Simulation summary

Formula  Space group  Functional  Lattice specific heat Cv at 298 K (harmonic phonons, ML potential) [J/(mol K)]
Ba2Ru2B2H  P-4m2, no. 115  PET-OMAD, harmonic, at constant volume, on a structure that the potential relaxed and DFT didn't  137.2